Simulation summary

DFT-r2SCAN gives the 193Ir Mössbauer spectrum of ScIrSn2 in Cmcm an Ir IS vs. Ir metal of -0.12 mm/s.
HISS gives C2H7ClN4O4Te in P-1 a calculated E_g^dir of 3.697 eV.
DFT-r2SCAN predicts that Pt1 W1 in Amm2 has an enthalpy of formation of -0.18 eV atom⁻¹.
HSE06 with spin-orbit coupling where it matters, at 300 K gives HgGa4Sb4Te in R3m an n-type DOS effective mass m_d* at the HSE06 level of 0.03 mₑ.
HSE06 + SOC gives n-type conduction in C15b MgCu4Sn a Seebeck coefficient at 900 K and a carrier concentration of 1e+18 cm⁻³ of 17 uV/K, a Seebeck coefficient at 900 K and a carrier concentration of 1e+19 cm⁻³ of 17 uV/K, a Seebeck coefficient at 900 K and a carrier concentration of 1e+20 cm⁻³ of 16 uV/K and a Seebeck coefficient at 900 K and a carrier concentration of 1e+21 cm⁻³ of 10 uV/K.
r²SCAN+rVV10 gives tetragonal BaSrTi2O6(110) [perovskite (100)] on cubic BN(100) an ideal work of separation (W_sep) of 2.96 J/m2, a minimum interfacial distance of 1.37 angstrom and an interface dipole of -0.334 eV.
r²SCAN shifted to the HSE06 gap gives La6 O12 W1 in R-3 an ordinary-ray index of refraction at a wavelength of 589 nm of 2.11 and a n_c(589 nm) of 2.07.
DFT-r2SCAN gives Be2 Ge1 O7 Y2 in P-421m (remark: signs depend on the cell's orientation) an e14 coefficient of 0.23 C/m² and an e36 coefficient of 0.20 C/m².
DFT-r2SCAN predicts that Cu1 Ge3 La1 in P2/m has a ρ_calc of 6.92 g/cm³, an energy above the lowest-energy combination of other phases of 46 meV per atom, an energy of cohesion of 4.39 eV atom⁻¹ and a density of states at the Fermi level of 0.22 per eV per atom.
r²SCAN with HSE06 band edges gives Sm on La's site in LaAlO3 in Cmcm (site 8e at 0.33 0 0) (remark: 4f levels left out) a trap level E_t − E_v (+/0) of 0.89 eV and a trap depth E_c − E_t (+/0) of 5.19 eV.
DFT-r2SCAN gives Ag1 F6 Sn1 in P-1 (under biaxial strain of +1.5% in the (001) plane) an average DOS within approximately ±0.2 eV of the Fermi level of 0.608 states/eV per atom, a ΔE vs. the undeformed cell of 0.379 meV per atom and a mean in-plane stress σ_∥ (positive = tensile) of 0.281 GPa.
HSE06 + SOC gives the interface of ZnS0.625Te0.375 with Zn0.8125Cd0.1875S0.5625Se0.4375 on GaAs(110) a CBO (Zn0.8125Cd0.1875S0.5625Se0.4375 relative to ZnS0.625Te0.375) of -0.266 eV, a VBO (ZnS0.625Te0.375 relative to Zn0.8125Cd0.1875S0.5625Se0.4375) of 0.679 eV, a calculated band gap E_g of ZnS0.625Te0.375 of 1.987 eV and a calculated band gap E_g of Zn0.8125Cd0.1875S0.5625Se0.4375 of 2.400 eV.